Simulation summary

1. β-Al0.5In0.5GaO3/β-AlIn0.5Ga0.5O3 heterostructure on β-Ga2O3(001): a dielectric-dependent hybrid + spin-orbit coupling (remark: this method failed a lab check: barrier for holes) hole barrier from β-Al0.5In0.5GaO3 into β-AlIn0.5Ga0.5O3 0.156 eV
2. KTa0.5Sb0.5O3/K0.5Ag0.5SbO3 heterostructure on KTaO3(001): a dielectric-dependent hybrid + spin-orbit coupling hole barrier from KTa0.5Sb0.5O3 into K0.5Ag0.5SbO3 -0.927 eV, computed bandgap of KTa0.5Sb0.5O3 4.957 eV, computed bandgap of K0.5Ag0.5SbO3 1.026 eV
3. MgSe/Al0.1875Ga0.8125As0.3125Sb0.6875 on InP(110): HSE06 + spin-orbit coupling hole barrier from MgSe into Al0.1875Ga0.8125As0.3125Sb0.6875 -2.533 eV, computed bandgap of MgSe 3.533 eV, computed bandgap of Al0.1875Ga0.8125As0.3125Sb0.6875 0.919 eV
4. Ge/GaAs0.0625P0.75Sb0.1875 heterostructure on GaAs(110): HSE06 + spin-orbit coupling hole barrier from Ge into GaAs0.0625P0.75Sb0.1875 0.571 eV, computed bandgap of Ge 0.711 eV, computed bandgap of GaAs0.0625P0.75Sb0.1875 1.536 eV
5. BiAl0.25Sc0.75O3/AgNbO3 heterostructure on SrTiO3(001): a dielectric-dependent hybrid + spin-orbit coupling hole barrier from BiAl0.25Sc0.75O3 into AgNbO3 0.002 eV, computed bandgap of BiAl0.25Sc0.75O3 3.411 eV, computed bandgap of AgNbO3 2.178 eV
6. Ge/MgS0.9375Se0.0625 on GaAs(110): HSE06 + spin-orbit coupling hole barrier from Ge into MgS0.9375Se0.0625 3.148 eV, computed bandgap of Ge 0.711 eV, computed bandgap of MgS0.9375Se0.0625 4.340 eV
7. LaInO3/BaSnO3 heterostructure on PrScO3(001): a dielectric-dependent hybrid + spin-orbit coupling hole barrier from LaInO3 into BaSnO3 0.858 eV, computed bandgap of LaInO3 4.899 eV, computed bandgap of BaSnO3 3.555 eV
8. BaSnO3/SrZrO3 on Ba0.5Pb0.5SnO3(001): a dielectric-dependent hybrid + spin-orbit coupling hole barrier from BaSnO3 into SrZrO3 -0.0340 eV, computed bandgap of BaSnO3 3.18 eV, computed bandgap of SrZrO3 5.93 eV
9. La0.5Bi0.5AlO3/LaAl0.75Sc0.25O3 on BiAl0.25Ga0.75O3(001): a dielectric-dependent hybrid + spin-orbit coupling hole barrier from La0.5Bi0.5AlO3 into LaAl0.75Sc0.25O3 0.343 eV, computed bandgap of La0.5Bi0.5AlO3 4.344 eV, computed bandgap of LaAl0.75Sc0.25O3 5.886 eV
10. PbTiO3/KTa0.5Sb0.5O3 heterostructure on PbTiO3(001): a dielectric-dependent hybrid + spin-orbit coupling hole barrier from PbTiO3 into KTa0.5Sb0.5O3 1.595 eV, computed bandgap of PbTiO3 2.467 eV, computed bandgap of KTa0.5Sb0.5O3 5.308 eV
11. LaInO3/BiScO3 on BiScO3(001): a dielectric-dependent hybrid + spin-orbit coupling hole barrier from LaInO3 into BiScO3 -0.617 eV, computed bandgap of LaInO3 4.906 eV, computed bandgap of BiScO3 3.488 eV
12. Na0.5Ag0.5TaO3/KTa0.75Sb0.25O3 heterostructure on KTaO3(001): a dielectric-dependent hybrid + spin-orbit coupling hole barrier from Na0.5Ag0.5TaO3 into KTa0.75Sb0.25O3 0.615 eV, computed bandgap of Na0.5Ag0.5TaO3 3.525 eV, computed bandgap of KTa0.75Sb0.25O3 4.103 eV
13. Al0.0625Ga0.9375N/Al0.75Ga0.25N heterostructure on GaN(0001): HSE06 + spin-orbit coupling (remark: this method failed a lab check: barrier for holes) hole barrier from Al0.0625Ga0.9375N into Al0.75Ga0.25N 0.365 eV
14. Ge/In0.125Al0.0625Ga0.8125As0.4375P0.5625 on GaAs(110): HSE06 + spin-orbit coupling hole barrier from Ge into In0.125Al0.0625Ga0.8125As0.4375P0.5625 0.815 eV, computed bandgap of Ge 0.711 eV, computed bandgap of In0.125Al0.0625Ga0.8125As0.4375P0.5625 1.70 eV
15. GaAs0.8125P0.1875/MgS0.8125Se0.1875 heterostructure on Ge(110): HSE06 + spin-orbit coupling hole barrier from GaAs0.8125P0.1875 into MgS0.8125Se0.1875 2.276 eV, computed bandgap of GaAs0.8125P0.1875 1.440 eV, computed bandgap of MgS0.8125Se0.1875 4.116 eV
16. KNbO3/SrHf0.5Sn0.5O3 heterostructure on SrHf0.5Sn0.5O3(001): a dielectric-dependent hybrid + spin-orbit coupling hole barrier from KNbO3 into SrHf0.5Sn0.5O3 0.868 eV, computed bandgap of KNbO3 2.757 eV, computed bandgap of SrHf0.5Sn0.5O3 6.754 eV